{"compound": "Ca2LaNbO6", "space_group": "I4/m, tetragonal", "method": "MACE-MPA-0 (machine-learned potential)", "volume of the unit cell [Å³]": 298.4, "number of formula units Z": 2, "volume per atom [Å³]": 14.92}
{"compound": "PPbF7", "space_group": "P-1, triclinic", "method": "rVV10", "unit cell volume [Å³]": 228.1, "number of atoms in the cell": 18}
{"compound": "Hf2Mo3Cr", "space_group": "R-3m, rhombohedral", "method": "r²SCAN", "unit-cell volume (hexagonal axes) [Å³]": 311.0, "number of atoms in the cell": 18}
{"compound": "Cd2HgS2Te", "space_group": "P3m1, trigonal", "method": "GGA-PBEsol", "unit cell volume [Å³]": 166.4, "number of formula units Z": 1}
{"compound": "SrSmAl4", "space_group": "F-43m, cubic", "method": "r²SCAN", "unit cell volume [Å³]": 525.6, "number of formula units Z": 4}
{"compound": "RbAuI2", "space_group": "P6222, hexagonal", "method": "GGA-PBE", "unit cell volume [Å³]": 1034, "number of atoms in the cell": 12}
{"compound": "CaRhCoP2", "space_group": "I-4m2, tetragonal", "method": "MS-PBEl", "volume of the unit cell (10 atoms) [Å³]": 150.8}
{"compound": "Li4CaSn4Te7", "space_group": "P21/m, monoclinic", "method": "r²SCAN+rVV10", "cell volume V [Å³]": 917.1, "number of formula units Z": 2, "volume per atom [Å³]": 28.66}
{"compound": "Fe5Co3", "space_group": "Im-3m, cubic", "method": "GGA-PBEsol", "unit cell volume [Å³]": 176.1, "number of formula units Z": 2}
{"compound": "cotunnite (PbCl2)", "space_group": "Pnma, orthorhombic", "method": "PET-OMAD-S (machine-learned potential)", "volume of the unit cell [Å³]": 307.7, "number of formula units Z": 4}
{"compound": "HfSe2", "space_group": "C2/m, monoclinic", "method": "r²SCAN+D3(BJ)", "cell volume V [Å³]": 306.4, "number of formula units Z": 4}
{"compound": "LaSn6Ru3IrTe6", "space_group": "R-3, rhombohedral", "method": "r²SCAN", "unit cell volume (hexagonal axes, 51 atoms) [Å³]": 1256}
{"compound": "TiSi3O8", "space_group": "C222, orthorhombic", "method": "GGA-PBE", "volume of the conventional unit cell (24 atoms) [Å³]": 229.2, "volume per atom [Å³]": 9.549}
{"compound": "YGa3", "space_group": "P63/mmc", "method": "PET-MAD-S 1.6 (machine-learned potential)", "unit cell volume (8 atoms) [Å³]": 154.6}
{"compound": "Na2AuP", "space_group": "Cmcm, orthorhombic", "method": "PET-OMAD-S (machine-learned potential)", "volume of the unit cell [Å³]": 337.8, "number of formula units Z": 4}
{"compound": "ilmenite-type NaNbO3", "space_group": "R-3", "method": "SevenNet-l3i5 (machine-learned potential)", "conventional cell volume (hexagonal axes, 30 atoms) [Å³]": 404.1}
{"compound": "CsCd2Br5", "space_group": "P21/m, monoclinic", "method": "r²SCAN+rVV10", "volume of the conventional unit cell (Z = 2) [Å³]": 519.8}
{"compound": "BaSc2Ta2N5", "space_group": "R-3m, rhombohedral", "method": "r²SCAN+rVV10", "conventional cell volume (hexagonal axes) [Å³]": 363.9, "number of formula units Z": 3}
{"compound": "Cu2Nb3Se6", "space_group": "Cmc21, orthorhombic", "method": "r²SCAN+rVV10", "volume of the conventional unit cell (Z = 4) [Å³]": 865.5, "volume per atom [Å³]": 19.67}
{"compound": "AlB3N4", "space_group": "P-43m, cubic", "method": "PET-OMat-S (machine-learned potential)", "unit-cell volume (Z = 1) [Å³]": 56.69}
{"compound": "K2TcO3", "space_group": "C2/m, monoclinic", "method": "r²SCAN", "volume of the unit cell (24 atoms) [Å³]": 341.3}
{"compound": "Cs2NaTaTe4", "space_group": "I-42m, tetragonal", "method": "TM", "unit cell volume (16 atoms) [Å³]": 636.0}
{"compound": "RbCo2O4", "space_group": "P21/m, monoclinic", "method": "r²SCAN", "volume of the conventional unit cell [Å³]": 179.3, "number of atoms in the cell": 14}
{"compound": "Cs2HfO3", "space_group": "Cmcm", "method": "GGA-PBEsol", "cell volume V [Å³]": 500.6, "number of formula units Z": 4}
{"compound": "Rh3Pt", "space_group": "Pm-3m, cubic", "method": "rev-vdW-DF2", "unit cell volume (Z = 1) [Å³]": 57.38, "volume per atom [Å³]": 14.35}
{"compound": "KNaRu3As3", "space_group": "P4mm, tetragonal", "method": "GGA-PBEsol", "conventional cell volume [Å³]": 322.1, "number of formula units Z": 2}
{"compound": "ZnIn2SnN4", "space_group": "I-42m, tetragonal", "method": "LDA", "volume of the conventional unit cell [Å³]": 228.2, "number of formula units Z": 2}
{"compound": "PdAs2S4", "space_group": "P-3m1, trigonal", "method": "r²SCAN+rVV10", "cell volume (7 atoms) [Å³]": 131.1}
{"compound": "CoRuTa4", "space_group": "P4/mmm, tetragonal", "method": "SevenNet-0 (machine-learned potential)", "cell volume (6 atoms) [Å³]": 110.4}
{"compound": "Sc2YN3", "space_group": "Immm, orthorhombic", "method": "PET-OMat-S (machine-learned potential)", "unit cell volume [Å³]": 151.5, "number of formula units Z": 2}
{"compound": "TaIr3", "space_group": "P63/mmc", "method": "vdW-DF3-opt1", "conventional cell volume [Å³]": 118.3, "number of atoms in the cell": 8}
{"compound": "ZnGaAlS4", "space_group": "I-4, tetragonal", "method": "GGA-PBEsol", "unit cell volume [Å³]": 285.2, "number of formula units Z": 2}